DFT results

[r2SCAN] Al (Pa-3): unit cell volume (8 atoms) = 132.1 Å³
[PBE] Cr2Al5Sn (C2/m): volume of the unit cell = 502.4 Å³, number of formula units Z = 4
[mBEEF] Ti₄SnSb (P-6m2, No. 187): unit cell volume = 107.1 Å³, number of atoms in the cell = 6, volume per atom = 17.86 Å³
[r2SCAN] HfTi₂N₄ (C2/c, No. 15): unit cell volume = 322.0 Å³, number of formula units Z = 4
[GFN1-xTB (tight binding)] hexagonal indium(III) nitride: volume of the conventional unit cell (Z = 2) = 69.66 Å³
[r2SCAN] Zn₂Cu₃Ge (R-3m, No. 166): cell volume (hexagonal axes, Z = 3) = 241.1 Å³
[HSE06+D3(BJ)] stibnite-type bismuth(III) sulfide: conventional cell volume = 472.3 Å³, number of formula units Z = 4
[r2SCAN+rVV10] FrPdTe (C2/m, No. 12): cell volume = 438.1 Å³, number of atoms in the cell = 12
[r2SCAN+D3(BJ)-ATM] KBrF (I4/mmm, No. 139): unit-cell volume = 280.5 Å³, number of atoms in the cell = 12
[PBEsol] LaY₃HfZr₃O₁₄ (R-3m, No. 166): volume of the unit cell (hexagonal axes, Z = 3) = 868.8 Å³
[PBE+D3(BJ)] Pt2SSe2Te (Pm): unit cell volume = 122.5 Å³, number of formula units Z = 1
[r2SCAN] LaMoZn₁₂ (Fm-3c, No. 226): unit cell volume = 1831 Å³, number of formula units Z = 8